compound & space group & method & result \\
\hline
Ti6V8O20(BO4)(PO4) & P1 & r²SCAN+U & cell volume V (44 atoms) 502.0 Å³ \\
Au2SiSe3 & Imm2 & HSE06 & cell volume V 293.5 Å³; number of atoms in the cell 12; volume per atom 24.46 Å³ \\
ZrPtSi2 & Pmc21 & PBEsol & cell volume V (8 atoms) 129.6 Å³; volume per atom 16.20 Å³ \\
Cr5O9 & C2/c & r²SCAN+U & cell volume V 540.4 Å³; number of atoms in the cell 56; volume per atom 9.650 Å³ \\
Ge3HfO8 & P2/m & PBEsol & cell volume V (12 atoms) 122.9 Å³; volume per atom 10.24 Å³ \\
Nb4CN3 & Pm-3m & PBE & cell volume V 86.81 Å³; number of atoms in the cell 8; volume per atom 10.85 Å³ \\
CaGa2Si2 & P4mm & PET-OMat-S (machine-learned potential) & cell volume V 121.2 Å³; number of atoms in the cell 5 \\
rock-salt tin monoselenide & - & LDA & cell volume V (Z = 4) 210.5 Å³ \\
Y2ScGaC & P4/mmm & PET-OMAD-S (machine-learned potential) & cell volume V (5 atoms) 103.0 Å³ \\
Ca2Fe2O5 (dicalcium ferrite) & C2 & r²SCAN+U+rVV10 & cell volume V 238.7 Å³; number of atoms in the cell 18 \\
HfGe & Pnma & HSE06 & cell volume V (Z = 4) 145.6 Å³ \\
InSnBr3 & R3c & r²SCAN+rVV10 & cell volume V (hexagonal axes, 30 atoms) 1013 Å³; volume per atom 33.78 Å³ \\